DFT results

DFT (PBEsol) run on CsSc2PaS4 in R-3m finished: magnetic moment = 0.00 μB per formula unit
hybrid DFT (HSE06) run on Lu₂Fe₁₇ in #166 finished: magnetic moment = 43.85 μB per formula unit